r²SCAN predicts that Pd<sub>5</sub>Au<sub>2</sub>Zn (I4/mmm) has a minimum Pd–Au interatomic distance of 2.79 Å, a nearest-neighbour Pd–Pd distance of 2.79 Å and a minimum Pd–Zn interatomic distance of 2.79 Å. r²SCAN predicts that ZrTaC<sub>2</sub> (P4/mmm) has a total DOS at the Fermi energy calculated with SOC of 0.27 per eV per atom and an E<sub>coh</sub> (SOC) of 7.93 eV per atom. LDA gives TaIrCo<sub>4</sub> (F-43m) (-1.5% biaxial strain in the (001) plane) a net magnetization of 0.51 μ_B/atom. MACE-MPA-0 (machine-learned potential) gives Ba<sub>2</sub>Sb<sub>2</sub>O<sub>7</sub> (C2/m) a B<sub>0</sub> of 66 GPa. r²SCAN predicts that Ba<sub>2</sub>Au<sub>5</sub>Zn<sub>5</sub> (Pmmm) has a Ba 5d PDOS at E<sub>F</sub> (states/eV/Ba atom) of 0.88, an Au 5d PDOS at E<sub>F</sub> (states/eV/Au atom) of 0.087 and a Zn 3d PDOS at E<sub>F</sub> (states/eV/Zn atom) of 0.008. r²SCAN predicts that Hf<sub>3</sub>Zr<sub>2</sub>TaN<sub>6</sub> (C2/m) has an interband contribution to ε<sub>2</sub> at 0.5 eV of 122, an interband contribution to ε<sub>2</sub> at 0.75 eV of 72, an interband contribution to ε<sub>2</sub> at 1 eV of 40, an interband contribution to ε<sub>2</sub> at 1.25 eV of 17, an interband contribution to ε<sub>2</sub> at 1.5 eV of 9.2 and an interband contribution to ε<sub>2</sub> at 2 eV of 3.8. r2SCAN shifted to the HSE06 gap predicts that AuSb(PO<sub>4</sub>)<sub>2</sub> (C2/m) has an energy at which direct absorption first reaches 1 per micrometre of 3.30 eV, a computed optical absorption onset relative to E<sub>g</sub> of 0.42 eV, an energy at which direct absorption first reaches 10 per micrometre of 5.90 eV, an α<sub>dir</sub>(589 nm) of 0.00 per μm and an ideal solar cell efficiency η (thickness L = 0.5 μm, direct absorption) of 2.2 %. r²SCAN gives Yb in contact with Ge(110) an interface energy of -1.81 J/m^2.